First-principles data

- YInF6 (C2): r²SCAN cell volume 306.7 Å³, number of formula units Z 2, volume per atom 19.17 Å³
- Tl2Hg3S4 (C2/c): r²SCAN cell volume (36 atoms) 967.3 Å³
- thiourea phase V (CH4N2S): r2SCAN+rVV10 cell volume 331.5 Å³, number of formula units Z 4
- HfZrIn6 (P4/mmm): PBEsol cell volume 345.9 Å³, number of formula units Z 2